Calculated properties

compound & symmetry & functional & remark & total spin moment [μB per formula unit] \\
\hline
orthorhombic MgFe2O4 & Imma, orthorhombic & HSE06+D3 & D3 may have made this false & 0.00 \\
tetragonal Mn5GaO8 & I-4m2, tetragonal & DFT (r2SCAN) & the magnetic order is undecided & 0.00 \\